Q: What does DFT (r2SCAN) give for Li2Ni3Ge2 (R-3m)?
A: The nearest neighbours (Ni–Ge) is 2.32 Å, the nearest neighbours (Ni–Ni) is 2.53 Å and the nearest neighbours (Li–Li) is 2.60 Å.

Task: estimate the PET-MAD-S 1.6 (machine-learned potential) result for Ga5P2AsSb2 (I-4m2) (remark: without LO-TO splitting).
Answer: highest zone-center phonon frequency 348 cm⁻¹